Simulation summary

- triclinic Ni<sub>3</sub>Pt<sub>2</sub>(01-1) surface (space group P-1, triclinic): RPBE ΔE_C (RPBE) 2.25 eV
- orthorhombic Sr<sub>2</sub>Cu<sub>3</sub>O<sub>5</sub> (space group Cmmm, orthorhombic): r2SCAN temperature derivative of thermal pressure in the a direction at 300 K 4.0 MPa/K, compressive thermal stress along b per unit temperature rise in a fixed cell at 300 K 3.4 MPa/K, ∂P<sub>c</sub>/∂T at constant strain at 300 K 3.4 MPa/K
- BeGeN2 (space group I-42d), Be on Ge's site, in equilibrium with the phases into which the crystal would decompose: r²SCAN with HSE06 band edges defect formation energy of the -1 charge state for E<sub>F</sub> at the valence band edge 4.70 eV, defect formation energy of the -2 charge state for E<sub>F</sub> at the valence band edge 6.36 eV
- cubic Sc<sub>6</sub>Mg<sub>2</sub>C (space group Fm-3m, cubic): r2SCAN volume 21.9 Å³ per atom
- KNaTe (space group Pnma), N on Te's site: HSE06 (0/-1) thermodynamic transition level above the valence band edge 2.30 eV, (0/-1) thermodynamic transition level below the conduction band edge 0.60 eV
- cubic Y2O3 (space group Ia-3), N on O's site: HSE06 metastable (+1/0) thermodynamic transition level above the valence band edge 1.49 eV, metastable (+1/0) thermodynamic transition level below the conduction band edge 4.17 eV
- monoclinic La<sub>6</sub>Sb<sub>3</sub>As<sub>2</sub>Se (space group C2/m, monoclinic), 121Sb Mössbauer spectrum: r²SCAN+rVV10 ⟨δ⟩ relative to InSb 1.09 mm/s
- triclinic Pm<sub>3</sub>AgO<sub>6</sub> (space group P-1, triclinic): r2SCAN ΔH<sub>f</sub> -2.84 eV/atom
- tetragonal ordered Ba<sub>0.5</sub>Ca<sub>0.5</sub>Ag (space group P4/mmm, tetragonal): r2SCAN incompressibility 31 GPa
- rhombohedral SrMgAgAu (space group R3m, rhombohedral): r2SCAN resistivity–mean free path product along the worst axis 24.2 ×10⁻¹⁶ Ω m²
- chalcopyrite MgSnAs<sub>2</sub>: HSE06 ΔH<sub>f</sub> -0.38 eV/atom
- CsSr2OsO5 (space group Immm): r2SCAN nearest-neighbour bond length d(Os–O) 1.97 angstrom, nearest-neighbour bond length d(Sr–O) 2.50 angstrom, nearest-neighbour bond length d(Cs–O) 3.10 angstrom
- orthorhombic Cs<sub>2</sub>RbInP<sub>2</sub> (space group Ibam, orthorhombic): r²SCAN+rVV10 shifted to the HSE06 gap zero-frequency electronic refractive index 2.52, electronic dielectric constant 6.34, index of refraction at 589 nm 3.00, birefringence Δn at long wavelengths 0.113, birefringence at 589 nm 0.238, direct absorption onset at α = 1 μm⁻¹ 1.82 eV
- non-crystalline Si<sub>31</sub>Zn<sub>3.4</sub>O<sub>65.5</sub>: r2SCAN (remark: a learned potential made the glass) total dielectric constant (electronic + ionic) 4.315
- UIn3Br2Cl6 (space group C2/m, #12): r²SCAN+U magnitude of the spin contribution to the uranium magnetic moment in the presence of SOC 2.54 μ_B
- triclinic Cd<sub>4</sub>AtCl<sub>7</sub> (space group P1, triclinic): HSE06 (remark: doubtful: it relaxed to a cell whose proportions differ from the given one's by over 8%) m<sub>e</sub>* 0.48 m0